amorphous Co82Zr7B6Fe5
functional: r2SCAN
remark: a learned potential made the glass; some cells are partly ordered
specific heat capacity in the harmonic approximation at 500 K: 0.414 kJ/(kg K)
specific heat capacity in the harmonic approximation at 600 K: 0.418 kJ/(kg K)

amorphous In16P12Te72
functional: r²SCAN+rVV10
remark: a learned potential made the glass
specific heat capacity in the harmonic approximation at 500 K: 0.216 kJ/(kg K)
specific heat capacity in the harmonic approximation at 600 K: 0.217 kJ/(kg K)

amorphous 84La2O3–16Al2O3 (mol%)
functional: r²SCAN+rVV10
remark: a learned potential made the glass
specific heat capacity in the harmonic approximation at 100 K: 0.181 kJ/(kg K)
specific heat capacity in the harmonic approximation at 150 K: 0.253 kJ/(kg K)
specific heat capacity in the harmonic approximation at 200 K: 0.301 kJ/(kg K)
specific heat capacity in the harmonic approximation at 250 K: 0.333 kJ/(kg K)
specific heat capacity in the harmonic approximation at 300 K: 0.356 kJ/(kg K)
specific heat capacity in the harmonic approximation at 400 K: 0.383 kJ/(kg K)

amorphous 63Nb2O5–37Ta2O5 (mol%)
functional: r²SCAN+rVV10
remark: a learned potential made the glass
specific heat capacity in the harmonic approximation at 100 K: 0.168 kJ/(kg K)
specific heat capacity in the harmonic approximation at 150 K: 0.248 kJ/(kg K)
specific heat capacity in the harmonic approximation at 200 K: 0.309 kJ/(kg K)
specific heat capacity in the harmonic approximation at 250 K: 0.355 kJ/(kg K)
specific heat capacity in the harmonic approximation at 300 K: 0.390 kJ/(kg K)
specific heat capacity in the harmonic approximation at 400 K: 0.436 kJ/(kg K)

amorphous 72Nb2O5–28Ta2O5 (mol%)
functional: r²SCAN+rVV10
remark: a learned potential made the glass; the cells have voids
specific heat capacity in the harmonic approximation at 100 K: 0.174 kJ/(kg K)
specific heat capacity in the harmonic approximation at 150 K: 0.259 kJ/(kg K)
specific heat capacity in the harmonic approximation at 200 K: 0.324 kJ/(kg K)
specific heat capacity in the harmonic approximation at 250 K: 0.373 kJ/(kg K)
specific heat capacity in the harmonic approximation at 300 K: 0.410 kJ/(kg K)
specific heat capacity in the harmonic approximation at 400 K: 0.459 kJ/(kg K)

amorphous Zr73W27
functional: r2SCAN
remark: a learned potential made the glass
specific heat capacity in the harmonic approximation at 500 K: 0.212 kJ/(kg K)
specific heat capacity in the harmonic approximation at 600 K: 0.213 kJ/(kg K)

amorphous Hf0.51La0.37Zr0.12O0.797N0.679
functional: r²SCAN+rVV10
remark: a learned potential made the glass
specific heat capacity in the harmonic approximation at 100 K: 0.132 kJ/(kg K)
specific heat capacity in the harmonic approximation at 150 K: 0.187 kJ/(kg K)
specific heat capacity in the harmonic approximation at 200 K: 0.228 kJ/(kg K)
specific heat capacity in the harmonic approximation at 250 K: 0.258 kJ/(kg K)
specific heat capacity in the harmonic approximation at 300 K: 0.279 kJ/(kg K)
specific heat capacity in the harmonic approximation at 400 K: 0.305 kJ/(kg K)

amorphous Zr65Ni35
functional: r2SCAN
remark: a learned potential made the glass
specific heat capacity in the harmonic approximation at 500 K: 0.308 kJ/(kg K)
specific heat capacity in the harmonic approximation at 600 K: 0.309 kJ/(kg K)

amorphous 26.6Ta2O5–35.1HfO2–35.1ZrO2–3.2Al2O3 (mol%)
functional: r²SCAN+rVV10
remark: a learned potential made the glass
specific heat capacity in the harmonic approximation at 100 K: 0.133 kJ/(kg K)
specific heat capacity in the harmonic approximation at 150 K: 0.200 kJ/(kg K)
specific heat capacity in the harmonic approximation at 200 K: 0.253 kJ/(kg K)
specific heat capacity in the harmonic approximation at 250 K: 0.292 kJ/(kg K)
specific heat capacity in the harmonic approximation at 300 K: 0.322 kJ/(kg K)
specific heat capacity in the harmonic approximation at 400 K: 0.361 kJ/(kg K)

amorphous Si52N34H14 (2.393 g/cc)
functional: r²SCAN+rVV10
remark: a learned potential made the glass
specific heat capacity in the harmonic approximation at 100 K: 0.223 kJ/(kg K)
specific heat capacity in the harmonic approximation at 150 K: 0.388 kJ/(kg K)
specific heat capacity in the harmonic approximation at 200 K: 0.533 kJ/(kg K)
specific heat capacity in the harmonic approximation at 250 K: 0.655 kJ/(kg K)
specific heat capacity in the harmonic approximation at 300 K: 0.754 kJ/(kg K)
specific heat capacity in the harmonic approximation at 400 K: 0.899 kJ/(kg K)

amorphous Hf0.56Sc0.33Si0.11O0.734N0.734
functional: r²SCAN+rVV10
remark: a learned potential made the glass
specific heat capacity in the harmonic approximation at 100 K: 0.129 kJ/(kg K)
specific heat capacity in the harmonic approximation at 150 K: 0.196 kJ/(kg K)
specific heat capacity in the harmonic approximation at 200 K: 0.251 kJ/(kg K)
specific heat capacity in the harmonic approximation at 250 K: 0.292 kJ/(kg K)
specific heat capacity in the harmonic approximation at 300 K: 0.323 kJ/(kg K)
specific heat capacity in the harmonic approximation at 400 K: 0.363 kJ/(kg K)

amorphous Fe67B28Hf5
functional: r2SCAN
remark: a learned potential made the glass
specific heat capacity in the harmonic approximation at 100 K: 0.202 kJ/(kg K)
specific heat capacity in the harmonic approximation at 150 K: 0.295 kJ/(kg K)
specific heat capacity in the harmonic approximation at 200 K: 0.355 kJ/(kg K)
specific heat capacity in the harmonic approximation at 250 K: 0.395 kJ/(kg K)
specific heat capacity in the harmonic approximation at 300 K: 0.421 kJ/(kg K)
specific heat capacity in the harmonic approximation at 400 K: 0.453 kJ/(kg K)

amorphous Sb60Se40
functional: r²SCAN+rVV10
remark: a learned potential made the glass
specific heat capacity in the harmonic approximation at 500 K: 0.236 kJ/(kg K)
specific heat capacity in the harmonic approximation at 600 K: 0.237 kJ/(kg K)

amorphous 52.7Ta2O5–32.1SiO2–15.3PbO (mol%)
functional: r²SCAN+rVV10
remark: a learned potential made the glass
specific heat capacity in the harmonic approximation at 100 K: 0.137 kJ/(kg K)
specific heat capacity in the harmonic approximation at 150 K: 0.197 kJ/(kg K)
specific heat capacity in the harmonic approximation at 200 K: 0.244 kJ/(kg K)
specific heat capacity in the harmonic approximation at 250 K: 0.281 kJ/(kg K)
specific heat capacity in the harmonic approximation at 300 K: 0.309 kJ/(kg K)
specific heat capacity in the harmonic approximation at 400 K: 0.348 kJ/(kg K)

amorphous Si0.54B0.46O1.517N0.169
functional: r²SCAN+rVV10
remark: a learned potential made the glass
specific heat capacity in the harmonic approximation at 100 K: 0.287 kJ/(kg K)
specific heat capacity in the harmonic approximation at 150 K: 0.439 kJ/(kg K)
specific heat capacity in the harmonic approximation at 200 K: 0.573 kJ/(kg K)
specific heat capacity in the harmonic approximation at 250 K: 0.689 kJ/(kg K)
specific heat capacity in the harmonic approximation at 300 K: 0.790 kJ/(kg K)
specific heat capacity in the harmonic approximation at 400 K: 0.950 kJ/(kg K)

amorphous Si33.33O66.67
functional: r²SCAN+rVV10
remark: a learned potential made the glass
specific heat capacity in the harmonic approximation at 100 K: 0.254 kJ/(kg K)
specific heat capacity in the harmonic approximation at 150 K: 0.404 kJ/(kg K)
specific heat capacity in the harmonic approximation at 200 K: 0.532 kJ/(kg K)
specific heat capacity in the harmonic approximation at 250 K: 0.639 kJ/(kg K)
specific heat capacity in the harmonic approximation at 300 K: 0.731 kJ/(kg K)
specific heat capacity in the harmonic approximation at 400 K: 0.871 kJ/(kg K)

amorphous Sb34Ge6Se60
functional: r²SCAN+rVV10
remark: a learned potential made the glass
specific heat capacity in the harmonic approximation at 100 K: 0.201 kJ/(kg K)
specific heat capacity in the harmonic approximation at 150 K: 0.232 kJ/(kg K)
specific heat capacity in the harmonic approximation at 200 K: 0.246 kJ/(kg K)
specific heat capacity in the harmonic approximation at 250 K: 0.254 kJ/(kg K)
specific heat capacity in the harmonic approximation at 300 K: 0.258 kJ/(kg K)
specific heat capacity in the harmonic approximation at 400 K: 0.262 kJ/(kg K)

amorphous B0.56La0.37Si0.07O0.934N0.4
functional: r²SCAN+rVV10
remark: a learned potential made the glass
specific heat capacity in the harmonic approximation at 100 K: 0.204 kJ/(kg K)
specific heat capacity in the harmonic approximation at 150 K: 0.288 kJ/(kg K)
specific heat capacity in the harmonic approximation at 200 K: 0.354 kJ/(kg K)
specific heat capacity in the harmonic approximation at 250 K: 0.409 kJ/(kg K)
specific heat capacity in the harmonic approximation at 300 K: 0.455 kJ/(kg K)
specific heat capacity in the harmonic approximation at 400 K: 0.525 kJ/(kg K)

amorphous As46Se54
functional: r²SCAN+rVV10
remark: a learned potential made the glass
specific heat capacity in the harmonic approximation at 500 K: 0.317 kJ/(kg K)
specific heat capacity in the harmonic approximation at 600 K: 0.319 kJ/(kg K)

amorphous Hf0.56Al0.24Y0.2O1.362N0.279
functional: r²SCAN+rVV10
remark: a learned potential made the glass
specific heat capacity in the harmonic approximation at 500 K: 0.388 kJ/(kg K)
specific heat capacity in the harmonic approximation at 600 K: 0.402 kJ/(kg K)